{"compound": "Ba2 N4 Ti1 Zr1", "space_group": "P4mm, No. 99", "method": "r²SCAN", "C_v(50 K) [J/(mol K)]": 38.4, "C_v(100 K) [J/(mol K)]": 80.8, "C_v(200 K) [J/(mol K)]": 134.4, "C_v(298 K) [J/(mol K)]": 160.8, "C_v(600 K) [J/(mol K)]": 188.0, "C_v(1000 K) [J/(mol K)]": 195.2}